Simulation summary

Q: What does PBEsol give for Ti2Co3Al (P4/mmm)?
A: The stiffness matrix element C13 is 137.5 GPa, the stiffness matrix element C33 is 277.2 GPa, the stiffness matrix element C44 is 90.06 GPa, the largest single-site spin moment (m_max) is 0.907 μ_B, the Poisson's ratio from the Hill-averaged bulk and shear moduli is 0.307 and the longitudinal sound velocity vl (polycrystalline) is 6.537 km/s.